Computed values

formula  functional  remark  result
Fe(110) with a PrMg(110) overlayer  r2SCAN+rVV10  -  W_sep 2.96 J/m^2; minimum interfacial distance 2.64 Å; contact potential V_c -1.60 eV
Ta(110) on La2O3(0001) (A-type sesquioxide structure)  r2SCAN+rVV10  this method failed a lab check: a work of adhesion's change between two substrates  W_sep 1.65 J/m^2; adhesion work (no more than twice the surface energy of the metal) 1.65 J/m^2; equilibrium wetting angle θ_eq 115 degrees
SrCO3(100) with a V6C5(0001) overlayer  r2SCAN+rVV10  this method failed a lab check: work of separation  W_sep 0.88 J/m^2
Sb2Se3(100) with an OsAl2(110) overlayer  r2SCAN+rVV10  -  W_sep 1.30 J/m^2; minimum interfacial distance 2.46 Å; interface dipole potential -0.29 eV